Li2MgPtTi2O8 [P43212], (100) surface, on: cation / r²SCAN / energy of adsorption of NH3 at a metal or metalloid ion site -1.82 eV